First-principles data

Ge₉Sb₁₅Te₃₂S₄₄ glass by r2SCAN+rVV10 (remark: a learned potential made the glass; this method failed its lab check; its conductivities tend to be low) => Allen-Feldman thermal conductivity at room temperature 0.151 W/(m·K), Dth at room temperature 0.117 mm²/s
MgB6H5 (space group Imma) by DFT (r2SCAN) => computed band gap Eg 3.6 eV